At the r2SCAN+rVV10 with HSE06 band edges level, tin selenide (100) (Pnma) with a strontium zirconate (110) (Pm-3m) overlayer shows a valence offset (film less substrate) of -2.76 eV and a conduction offset (film less substrate) of 1.11 eV.
At the r2SCAN+rVV10 with HSE06 band edges level, calcium bromide (110) (Pnnm) with a lutetium niobate (110) (C2/c) overlayer shows a valence offset (film less substrate) of -0.338 eV and a conduction offset (film less substrate) of -1.02 eV.
According to r2SCAN+rVV10 with dielectric-dependent hybrid r2SCAN band edges, I-42d AgInS2(110) on Fd-3m Ge(110) (remark: not checked against measurements) has a valence offset (film less substrate) of -1.50 eV and a conduction offset (film less substrate) of -0.36 eV.
According to r2SCAN+rVV10 with HSE06 band edges, silica(10-10) (P3_221) with a gadolinium aluminate (001) (Pnma) overlayer (remark: 4f levels left out) has a valence offset (film less substrate) of 1.51 eV and a conduction offset (film less substrate) of 0.484 eV.
According to r2SCAN+rVV10 with HSE06 band edges, lanthanum oxyselenide (0001) (P-3m1) with an indium monoselenide (0001) (P6_3/mmc) overlayer has a valence offset (film less substrate) of -1.02 eV and a conduction offset (film less substrate) of -3.16 eV.
At the r2SCAN+rVV10 with dielectric-dependent hybrid r2SCAN band edges level, cadmium tin arsenide (110) (I-42d) with a zinc tin arsenide (110) (I-42d) overlayer (remark: not checked against measurements) shows a valence offset (film less substrate) of 0.02 eV and a conduction offset (film less substrate) of 0.46 eV.
According to r2SCAN+rVV10 with HSE06 band edges, gallium phosphide (110) (F-43m) with a cadmium diphosphide (100) (Pna2_1) overlayer has a valence offset (film less substrate) of -0.133 eV and a conduction offset (film less substrate) of -0.228 eV.
At the r2SCAN+rVV10 with HSE06 band edges level, barium disilicate (100) (Pnma) with an alumina(01-12) (R-3c) overlayer shows a valence offset (film less substrate) of 1.15 eV and a conduction offset (film less substrate) of 2.67 eV.
According to r2SCAN+rVV10 with HSE06 band edges, aluminum antimonide (110) (F-43m) with an yttrium fluoride (010) (Pnma) overlayer has a valence offset (film less substrate) of -7.15 eV and a conduction offset (film less substrate) of 1.61 eV.
According to r2SCAN+rVV10 with HSE06 band edges, La3TaO7(110) (Cmcm) with a lanthanum oxyorthosilicate (100) (P2_1/c) overlayer has a valence offset (film less substrate) of -0.33 eV and a conduction offset (film less substrate) of 0.98 eV.
At the HSE06 level, boron phosphide (110) (F-43m) with a gallium nitride (110) (F-43m) overlayer shows a valence offset (film less substrate) of -2.06 eV.
According to r2SCAN+rVV10 with HSE06 band edges, F-43m CuBr(110) on I-42d CuInS2(110) (remark: this method missed its lab check) has a valence offset (film less substrate) of -0.49 eV and a conduction offset (film less substrate) of 0.51 eV.
According to r2SCAN+rVV10 with HSE06 band edges, RbHoO2(0001) (R-3m) with a Ca2Pt3O8(0001) (R-3m) overlayer (remark: 4f levels left out) has a valence offset (film less substrate) of -0.0348 eV and a conduction offset (film less substrate) of -2.14 eV.
At the r2SCAN+rVV10 with HSE06 band edges level, silver chloride (100) (Fm-3m) with a RbLaO2(10-14) (R-3m) overlayer shows a valence offset (film less substrate) of -0.518 eV and a conduction offset (film less substrate) of 1.87 eV.
According to r2SCAN+rVV10 with HSE06 band edges, palladium tetrafluoride (110) (Fdd2) with an yttrium oxyfluoride (0001) (R-3m) overlayer has a valence offset (film less substrate) of 1.34 eV and a conduction offset (film less substrate) of 5.04 eV.
At the r2SCAN+rVV10 with HSE06 band edges level, magnesium oxide (100) (Fm-3m) with a calcium iodide (0001) (P-3m1) overlayer shows a valence offset (film less substrate) of -0.492 eV and a conduction offset (film less substrate) of -2.91 eV.
At the r2SCAN+rVV10 with HSE06 band edges level, silicon(100) (Fd-3m) with a calcium sulfide (100) (Fm-3m) overlayer shows a valence offset (film less substrate) of -1.85 eV and a conduction offset (film less substrate) of 0.43 eV.
According to r2SCAN+rVV10 with HSE06 band edges, P-3m1 MgAl2C2(10-11) on F-43m AlP(110) has a valence offset (film less substrate) of 0.86 eV and a conduction offset (film less substrate) of 1.12 eV.
At the r2SCAN+rVV10 with HSE06 band edges level, copper vanadium selenide (100) (P-43m) with a praseodymium oxyselenide (01-11) (P-3m1) overlayer (remark: 4f levels left out) shows a valence offset (film less substrate) of -0.282 eV and a conduction offset (film less substrate) of 1.02 eV.
According to r2SCAN+rVV10 with HSE06 band edges, P42/mnm GeO2(110) on P-4m2 InGaAs2(100) [zincblende (110)] has a valence offset (film less substrate) of -2.98 eV and a conduction offset (film less substrate) of 0.21 eV.
At the r2SCAN+rVV10 with HSE06 band edges level, lithium antimonide (110) (Fm-3m) with a Li2AgSb(110) (F-43m) overlayer shows a valence offset (film less substrate) of 0.881 eV and a conduction offset (film less substrate) of 0.518 eV.
According to r2SCAN+rVV10 with HSE06 band edges, I222 Ag2BaSnS4(001) on F-43m InSb(110) has a valence offset (film less substrate) of -0.37 eV and a conduction offset (film less substrate) of 0.86 eV.
At the r2SCAN+rVV10 with HSE06 band edges level, P63/mmc BaAgSb(10-10) on Pnma Ca2Si(100) shows a valence offset (film less substrate) of -0.177 eV and a conduction offset (film less substrate) of -0.499 eV.
According to r2SCAN+rVV10 with HSE06 band edges, cadmium tin phosphide (110) (I-42d) with an InGaP2(100) (P-4m2) [zincblende (110)] overlayer (remark: not checked against measurements) has a valence offset (film less substrate) of -0.04 eV and a conduction offset (film less substrate) of 0.54 eV.